Simulation summary

Calculations on K2V3O8 (P4bm) with r2SCAN+U yield a F$_{vib}$(50 K) of 67 meV per atom, a F$_{vib}$(100 K) of 64 meV per atom, a F$_{vib}$(200 K) of 51 meV per atom, a F$_{vib}$(298 K) of 29 meV per atom, a F$_{vib}$(600 K) of -72 meV per atom and a F$_{vib}$(1000 K) of -260 meV per atom. Calculations on trigonal C2 Sc3 (P$\bar{3}$m1, trigonal) with r2SCAN+D4 yield a cell volume per atom of 16.4 Å³/atom. Calculations on C15H12ClFN2O5 (P-1) with r2SCAN+rVV10 yield a minimum C–Cl interatomic distance of 1.71 Å. Calculations on V3SnN (Cmcm) with r²SCAN yield a net spin moment of 0.00 Bohr magnetons per atom. Calculations on YIrPdGe2 (I-4m2) with r²SCAN yield an yttrium electric field gradient (V$_{zz}$) of -1.93 ×10²¹ V/m², an electric field gradient asymmetry η at the yttrium nucleus of 0.00, a palladium electric field gradient (V$_{zz}$) of 2.90 ×10²¹ V/m², an electric field gradient asymmetry η at the palladium nucleus of 0.00, an abs(C$_{Q}$) for Pd of 46.2 MHz and a highest Pd NQR frequency of 13.9 MHz. With PBEsol, we obtain for monoclinic Al1 Co2 Ni1 Ti2 (P2/m, monoclinic) a N(E) within ~0.4 eV of E$_{F}$ of 0.888 states/eV per atom. Calculations on tetragonal Mg1 Mo1 Nb1 O6 (P4$_{2}$nm, tetragonal) with r2SCAN+U yield a cell volume per atom of 11.2 Å³/atom. Calculations on electrons in Cu2GeO3 (Cc) with HSE06 + SOC yield a thermopower at 900 K for a doping level of 1e+18 cm⁻³ of -562 uV/K, a thermopower at 900 K for a doping level of 1e+19 cm⁻³ of -365 uV/K and a thermopower at 900 K for a doping level of 1e+20 cm⁻³ of -179 uV/K. With r²SCAN, we obtain for tetragonal Cu4 Sr1 Zn9 (I4/mcm, tetragonal) a width of the hyperbolic frequency range of 0.00 eV and an average interband dielectric loss factor ε″ over the 800–2500 nm band of 57. Calculations on CoMn2O6 (P-31m) with r2SCAN+U+rVV10 yield a cobalt electric field gradient (V$_{zz}$) of 12.3 ×10²¹ V/m², an electric field gradient asymmetry η at the cobalt nucleus of 0.00, an abs(C$_{Q}$) for Co of 125 MHz, a highest Co NQR frequency of 26.8 MHz, a manganese electric field gradient (V$_{zz}$) of 2.28 ×10²¹ V/m² and an electric field gradient asymmetry η at the manganese nucleus of 0.00. With GW (G0W0@r2SCAN), we obtain for rhombohedral Li7 O6 Ta1 (R3, rhombohedral) a theoretical direct gap E$_{g}$^dir of 7.49 eV, a QP renormalization factor Z$_{VBM}$ of 0.78, a renormalisation factor Z at the conduction-band minimum of 0.82, a theoretical E$_{g}$^SOC of 7.20 eV and a theoretical smallest direct gap including spin–orbit coupling (SOC) of 7.42 eV. With PBEsol, we obtain for cubic Al1 Ni2 Ti1 (Fm$\bar{3}$m, cubic) a net spin moment of 0.00 Bohr magnetons per atom. With HSE06 + SOC, we obtain for the interface of Cd$_{0.9375}$Mg$_{0.0625}$S$_{0.0625}$Se$_{0.9375}$ with Zn$_{0.5}$Mg$_{0.5}$Se$_{0.4375}$Te$_{0.5625}$, pseudomorphic on InP(001) a conduction band offset E$_{c}$(Zn$_{0.5}$Mg$_{0.5}$Se$_{0.4375}$Te$_{0.5625}$) − E$_{c}$(Cd$_{0.9375}$Mg$_{0.0625}$S$_{0.0625}$Se$_{0.9375}$) of 1.215 eV, a valence band offset E$_{v}$(Cd$_{0.9375}$Mg$_{0.0625}$S$_{0.0625}$Se$_{0.9375}$) − E$_{v}$(Zn$_{0.5}$Mg$_{0.5}$Se$_{0.4375}$Te$_{0.5625}$) of -0.412 eV, a theoretical bandgap of Cd$_{0.9375}$Mg$_{0.0625}$S$_{0.0625}$Se$_{0.9375}$ of 1.474 eV and a theoretical bandgap of Zn$_{0.5}$Mg$_{0.5}$Se$_{0.4375}$Te$_{0.5625}$ of 2.277 eV. Calculations on Mn3Pd12Pt (P4/mmm) with r²SCAN yield a single-crystal elastic constant C11 of 219 GPa, a single-crystal elastic constant C12 of 150 GPa, a single-crystal elastic constant C13 of 148 GPa, a single-crystal elastic constant C33 of 220 GPa, a single-crystal elastic constant C44 of 85.6 GPa and a single-crystal elastic constant C66 of 91.4 GPa. Calculations on a complex of a B vacancy defect and Mg at the B position (Vac$_\text{B}$–Mg$_\text{B}$) in cubic boron nitride with HSE06 (remark: Mg_B–v_B can rearrange into a lower defect) yield a pair binding energy (isolated defects minus complex) for Fermi level in the middle of the gap of -0.22 eV. Calculations on tetragonal Be4 Cd1 Te5 (I$\bar{4}$m2, tetragonal) with r2SCAN and r2SCAN+rVV10 (remark: signs depend on the cell's orientation) yield a clamped-ion electro-optic coefficient r$_{51}$ of 1.19 pm/V and a clamped-ion electro-optic coefficient r$_{13}$ of 1.23 pm/V. As measured, unstrained TiS2 (C6, P-3m1) has an optical gap of 0.7 eV (298 K, Ti1+xS2, x near 0). Calculations on 1T-titanium(IV) sulfide (+1.12% shear deformation between [11$\bar{2}$0] and [1$\bar{1}$00]) with r2SCAN+D3(BJ)-ATM (remark: doubtful: the gap is so narrow that the bands may be crossed or inverted) yield a theoretical bandgap of 0.09 eV. Calculations on orthorhombic Au1 Mg4 Sr1(100) (Pmma, orthorhombic) (terminated by half a layer of Mg, with Mg and Mg beneath) with r²SCAN yield a vacuum work function of 3.42 eV. Calculations on a film of tetragonal LiOH(001) on orthorhombic perovskite BaTiO$_{3}$(100) with r2SCAN+rVV10 with HSE06 band edges yield a valence band offset E$_{v}$(LiOH) − E$_{v}$(BaTiO$_{3}$) of -0.487 eV and a conduction band offset E$_{c}$(LiOH) − E$_{c}$(BaTiO$_{3}$) of 2.18 eV. With r2SCAN+rVV10, we obtain for the (10-1) surface of Ba4As2Te (Cc) (remark: may be polar) an E$_{surf}$ of 0.66 J/m^2. Calculations on tetragonal Hf1 Mn2 W1 (P4/mmm, tetragonal) with r²SCAN yield a Hf 5d partial density of states at the Fermi level per eV per Hf atom of 0.14, a W 5d partial density of states at the Fermi level per eV per W atom of 0.16 and a Mn 3d partial density of states at the Fermi level per eV per Mn atom of 0.23. With r²SCAN, we obtain for EuPdGa3 (Cmcm) a maximum integrated spin magnetization within an atomic sphere of 6.76 Bohr magnetons. With r²SCAN, we obtain for tetragonal ordered MgMnSe$_{0.5}$Te$_{1.5}$ (P$\bar{4}$m2, tetragonal) (at the lattice parameters of Mg$_{2}$Zn$_{2}$SeTe$_{3}$) a min. optical phonon freq. at Γ (imag. as negative) of 37.20 cm^-1. With r²SCAN, we obtain for tetragonal In1 La3 Zn2 (P4/mmm, tetragonal) a width of the hyperbolic frequency range of 0.00 eV and an average interband dielectric loss factor ε″ over the 800–2500 nm band of 33.